Calculated properties

Crystal & Space group & Functional & Remark & Result \\
\hline
PtSi (platinum silicide) & Pmmn & MACE-MPA-0 (machine-learned potential) & - & cell volume 57.80 Å³; number of atoms in the cell 4 \\
Cd2Al6Te11 & P1 & r2SCAN+rVV10 & - & cell volume 610.3 Å³; number of formula units Z 1 \\
cubic perovskite CsCdF3 & Pm-3m & PET-OMat-S (machine-learned potential) & - & cell volume (5 atoms) 94.90 Å³ \\
MnV2O4 & Fd-3m & DFT-PBEsol & - & cell volume 592.4 Å³; number of atoms in the cell 56 \\
NbZn$_2$ & Fd$\bar{3}$m & DFT-r2SCAN & - & cell volume 354.0 Å³; number of formula units Z 8; volume per atom 14.75 Å³ \\
Na2SeO & P-6m2 & SevenNet-0 (machine-learned potential) & - & cell volume (Z = 2) 149.1 Å³; volume per atom 18.64 Å³ \\
Y$_8$Sc$_7$Ga & P$\bar{6}$m2 & DFT-r2SCAN & - & cell volume 451.2 Å³; number of atoms in the cell 16; volume per atom 28.20 Å³ \\
wurtzite AlAs & P63mc & DFT-PBE & - & cell volume 94.44 Å³; number of atoms in the cell 4 \\
TaAsF & P3m1 & rev-vdW-DF2 & - & cell volume (3 atoms) 49.65 Å³ \\
Sc$_5$SiN$_5$ & P4/mmm & DFT-r2SCAN & - & cell volume (Z = 1) 127.3 Å³; volume per atom 11.57 Å³ \\
Mg2SSe & R-3m & DFT-r2SCAN & - & cell volume (hexagonal axes, 12 atoms) 227.1 Å³ \\
L10 ZnPd & P4/mmm & DFT (LDA) & - & cell volume (2 atoms) 26.71 Å³ \\
Ca$_4$Bi$_2$O$_7$ & P2 & DFT-r2SCAN & - & cell volume (Z = 1) 210.5 Å³ \\
Tb$_2$MgS$_4$ & C2/m & r2SCAN+rVV10 & - & cell volume 326.2 Å³; number of atoms in the cell 14 \\
TiTaVSi$_6$ & P2 & DFT-r2SCAN & - & cell volume 123.0 Å³; number of formula units Z 1 \\
HfZrRh$_2$Sb$_2$ & P$\bar{4}$m2 & DFT-r2SCAN & - & cell volume 123.9 Å³; number of formula units Z 1 \\
InGa$_2$As$_3$ & I$\bar{4}$m2 & GFN1-xTB (tight binding) & - & cell volume 294.6 Å³; number of atoms in the cell 12 \\
Al6P2AsSb3 & P3m1 & PET-OMat-S (machine-learned potential) & - & cell volume (12 atoms) 309.3 Å³ \\
FeCoSn & P3m1 & PET-OMat-S (machine-learned potential) & - & cell volume 84.81 Å³; number of atoms in the cell 6; volume per atom 14.14 Å³ \\
Cu3AgV4O12 & Im-3 & DFT-PBEsol & - & cell volume (Z = 2) 376.7 Å³; volume per atom 9.417 Å³ \\
NiAgCu$_4$ & Cm & EAM (force field) & doubtful: it relaxed to a cell whose proportions differ from the given one's by over 8% & cell volume (Z = 2) 155.0 Å³ \\
InBNSb & P3m1 & DFT-PBE & - & cell volume 70.99 Å³; number of formula units Z 1 \\
Ga$_3$AlP$_2$SbAs & P1 & PET-OMat-S (machine-learned potential) & - & cell volume 378.2 Å³; number of atoms in the cell 16 \\
Cs$_2$InGaF$_6$ & R3 & r2SCAN+rVV10 & - & cell volume (hexagonal axes) 597.3 Å³; number of formula units Z 3 \\
WIr$_2$ & Cmcm & DFT-r2SCAN & - & cell volume (12 atoms) 175.6 Å³ \\
Cu$_3$SbS$_4$ & P$\bar{4}$3m & DFT-HSE06 & - & cell volume 156.8 Å³; number of formula units Z 1 \\
WSiC$_2$ & P$\bar{4}$m2 & PET-OMAD-S (machine-learned potential) & - & cell volume 92.47 Å³; number of formula units Z 2 \\
TiTa & P4/mmm & DFT-PBEsol & - & cell volume (2 atoms) 33.71 Å³ \\
LaCo$_2$As$_2$ & I4/mmm & PET-OMat-S (machine-learned potential) & - & cell volume (10 atoms) 174.4 Å³; volume per atom 17.44 Å³ \\
Mg$_2$Ge$_3$ZnS$_6$ & P2/m & CHGNet 0.3.0 (machine-learned potential) & - & cell volume 227.3 Å³; number of formula units Z 1 \\
ordered Hf$_{0.5}$Zr$_{0.5}$O$_2$ & Pc & MACE-MPA-0 (machine-learned potential) & - & cell volume (12 atoms) 138.5 Å³ \\
TaZr$_2$C$_2$N & P3m1 & DFT-r2SCAN & - & cell volume (6 atoms) 72.72 Å³ \\